DFT results

Q: What does DFT-PBE give for La5Si3 (space group I4/mcm)?
A: The enthalpy of formation is -0.60 eV atom⁻¹.

Task: estimate the DFT-r2SCAN result for Na4OBr2 (space group I4/mmm).
Answer: enthalpy of formation -1.63 eV atom⁻¹

Q: What does DFT-PBE give for Rh4TmB4 (space group P42/nmc)?
A: The enthalpy of formation is -0.59 eV atom⁻¹.

Task: estimate the DFT-r2SCAN result for Rb3LiS2 (space group Ibam).
Answer: enthalpy of formation -1.19 eV atom⁻¹

Task: estimate the optB86b-vdW result for tungsten(VI) dioxydiiodide (WO2I2) (space group I4/mmm).
Answer: enthalpy of formation -1.32 eV atom⁻¹

Task: estimate the DFT-r2SCAN result for Pb3CaTe4 (space group Pm-3m).
Answer: enthalpy of formation -0.85 eV atom⁻¹

Q: What does HSEsol give for LiKGeF6 (space group P31c)?
A: The enthalpy of formation is -2.89 eV atom⁻¹.

Task: estimate the DFT (LDA) result for AlScCu2O4 (space group P-3m1) (1 + 1 superlattice) (remark: doubtful: it includes the strain energy of another functional's geometry).
Answer: enthalpy of formation -2.42 eV atom⁻¹

Task: estimate the DFT-r2SCAN result for TiZrN (space group Imma).
Answer: enthalpy of formation -1.42 eV atom⁻¹

Q: What does DFT (LDA) give for Ru2CaSrO6 (space group I-42m) (remark: doubtful: it includes the strain energy of another functional's geometry)?
A: The enthalpy of formation is -2.25 eV atom⁻¹.

Q: What does DFT-PBE give for TiPbBa2O6 (space group Fm-3m)?
A: The enthalpy of formation is -2.37 eV atom⁻¹.

Task: estimate the r2SCAN+U result for LiCoNbVO6 (space group P1).
Answer: enthalpy of formation -2.41 eV atom⁻¹